{"formula": "Br₆GePbRb₂", "sg": "Pc", "xc": "r²SCAN", "conventional cell volume [Å³]": 710.8, "number of formula units Z": 2, "volume per atom [Å³]": 35.54}
{"formula": "PbHgS2", "sg": "R-3m", "xc": "PET-MAD-S 1.6 (machine-learned potential)", "unit-cell volume (hexagonal axes) [Å³]": 285.8, "number of formula units Z": 3}
{"formula": "AgAsO₄Rb₂", "sg": "P2₁/m", "xc": "GGA-PBEsol", "unit cell volume [Å³]": 280.9, "number of formula units Z": 2, "volume per atom [Å³]": 17.56}
{"formula": "Ca₂H₄Pd", "sg": "I4/mmm", "xc": "PET-MAD-S 1.6 (machine-learned potential)", "unit cell volume [Å³]": 173.3, "number of formula units Z": 2}